Computed values

* K2 O3 Te1 (P-3), niobium-on-tellurium substitution: r2SCAN with HSE06 band edges number of singly occupied orbitals in the +1 charge state 0.00, number of singly occupied orbitals in the 0 charge state 1, number of singly occupied orbitals in the -1 charge state 0.00
* Ga1 I4 Y1 (C2/m): r2SCAN+rVV10 shifted to the HSE06 gap zero-frequency electronic refractive index 2.27, optical permittivity ε_opt 5.13, optical constant n at 589 nm 2.43, zero-frequency electronic birefringence Δn(0) 0.185, 589 nm birefringence 0.290, energy at which direct absorption first reaches 1 per micrometre 3.05 eV
* Ni5P2 (P63cm), (10-10) surface, ending in 2 Ni over NiP2: DFT-r2SCAN tensile surface stress τ averaged over in-plane directions 1.7 N/m
* C1 Si6 Sn3 (Imm2): PET-OMat-S (machine-learned potential) modulus of rigidity (Hill average) 40.79 GPa, VRH Young's modulus 103.4 GPa, Hill-averaged Poisson ratio 0.267, Vickers hardness H_V from an empirical formula 6.160 GPa, longitudinal sound velocity v_l (polycrystalline) 5.651 km/s, transverse wave speed c_T in a polycrystalline solid 3.185 km/s
* Nb1 O6 Ru1 Sr2 (P4/mbm): DFT-r2SCAN E_f -2.67 eV per atom
* Ag1 In1 O8 W2 (P2/c): DFT-r2SCAN zz component of the W electric-field-gradient tensor in its principal axis system 15.0 ×10²¹ V/m², asymmetry parameter of the electric field gradient at W 0.86
* Cu1 Ge1 La3 S7 (P63), antimony-on-germanium substitution, growth conditions most conducive to defect formation: r2SCAN with HSE06 band edges defect formation energy of the +1 charge state for E_F at the valence band edge -0.91 eV, defect formation energy of the 0 charge state for E_F at the valence band edge 0.68 eV, defect formation energy of the -1 charge state for E_F at the valence band edge 2.42 eV
* GaSe2 (P-1): r2SCAN+rVV10 center-to-center distance between adjacent layers in the bulk 5.40 Å, minimum interatomic separation between neighbouring layers 3.57 Å